Simulation summary

* AlSi4C4N in Cmc21: HSE06 magnetic moment 0.0 μB per atom
* Tl3OsF8 in P6_3mc: r2SCAN magnetic moment 0.0 μB per atom
* HgRhTeO6 in C2/c: r2SCAN magnetic moment 0.1 μB per atom
* MoF3 in Cmcm: r²SCAN+U magnetic moment 0.0 μB per atom
* Sc2CoNiO6 in P2_1/c: PBEsol magnetic moment 0.1 μB per atom
* FeCo5Al2 in I4/mmm: MS-PBEl magnetic moment 1.2 μB per atom
* Ba2MgAl in Cmcm: r2SCAN magnetic moment 0.1 μB per atom
* ZnWSiN4 in Pc: r2SCAN magnetic moment 0.0 μB per atom
* MoVSeTe3 in P3m1: SOGGA magnetic moment 0.1 μB per atom
* Ni4Cu3 in I4/mmm: r2SCAN magnetic moment 0.3 μB per atom
* CaAgSCl in Pnma: r²SCAN+rVV10 magnetic moment 0.0 μB per atom
* Sr4V3O10 in Immm: r²SCAN+U magnetic moment 0.0 μB per atom
* LiAs3O8 in C2/c: r²SCAN+rVV10 magnetic moment 0.0 μB per atom
* (11-20) Co3Cu4 surface in R3m, t_film = 6.2 Å: r2SCAN magnetic moment 0.8 μB per atom
* KPdAlF6 in P312: r2SCAN magnetic moment 0.0 μB per atom
* La3Mn2N5 in Immm: r2SCAN magnetic moment 0.0 μB per atom
* CuFe2V3O12 in P-1: r²SCAN+U magnetic moment 0.0 μB per atom
* AgHg2GaTe4 in I-42m: HSE06+D3 magnetic moment 0.0 μB per atom
* Co3Al4 in R-3m: r2SCAN (remark: the magnetic order is undecided) magnetic moment 0.2 μB per atom
* Ca2PbSnPo3Te in Pmmm: r²SCAN+rVV10 magnetic moment 0.0 μB per atom
* K2Cu3P4O12F4 in P2_1/c: r²SCAN+U magnetic moment 0.0 μB per atom
* TiAgAl in P2/m: r2SCAN magnetic moment 0.0 μB per atom
* Cd3TeSe2 in Cc: r²SCAN+rVV10 magnetic moment 0.0 μB per atom
* CuTaS3 in Pnma: r2SCAN magnetic moment 0.0 μB per atom
* Ti5FeZn4 in P4/mmm: r2SCAN magnetic moment 0.0 μB per atom
* Sr5Cr3F19 in P1: r²SCAN+U magnetic moment 0.3 μB per atom
* Fe2Ni3Cu in P4/mmm: PBEsol magnetic moment 1.1 μB per atom
* Rb4NpSe5 in I4: r²SCAN+rVV10 magnetic moment 0.1 μB per atom
* Ni2P2Se3S3 in P1: r²SCAN+rVV10 magnetic moment 0.0 μB per atom
* SmScP2 in R-3m: PBEsol magnetic moment 1.3 μB per atom
* C15 ZrCo2: revTPSS magnetic moment 0.1 μB per atom
* Ti2In in P6_3/mmc: PBEsol magnetic moment 0.0 μB per atom